formula	space group	theory	result
NaVO2F2	I41md, No. 109	r2SCAN+rVV10	calculated density 3.56 g/cm^3; energy above the convex hull of competing phases 114 meV/atom; cohesion energy 4.99 eV atom⁻¹
intermetallic Fe4Co5Ga	R-3m, No. 166	DFT (r2SCAN)	calculated density 8.51 g/cm^3; energy above the convex hull of competing phases -4 meV/atom; cohesion energy 4.75 eV atom⁻¹; total DOS at the Fermi energy 0.17 per eV per atom
Sr2Mn3P3F	P4/nmm, No. 129	r2SCAN+rVV10	calculated density 4.44 g/cm^3; cohesion energy 4.44 eV atom⁻¹
PtTeCl	C2/m, No. 12	r2SCAN+D4	calculated density 7.05 g/cm^3; energy above the convex hull of competing phases 114 meV/atom
potassium sodium vanadium nitride KNaV2N4	Pmma, No. 51	r2SCAN+rVV10	calculated density 3.38 g/cm^3; energy above the convex hull of competing phases 33 meV/atom; cohesion energy 4.82 eV atom⁻¹
RbMnO2	C2/m	r2SCAN+U+rVV10	calculated density 5.11 g/cm^3
Ba4Cu3SbO12	R-3m, No. 166	DFT (r2SCAN)	calculated density 6.53 g/cm^3; cohesion energy 4.62 eV atom⁻¹
sodium aluminum oxide Na2AlO2	R-3m, No. 166	DFT-PBEsol	calculated density 2.77 g/cm^3; total DOS at the Fermi energy 0.07 per eV per atom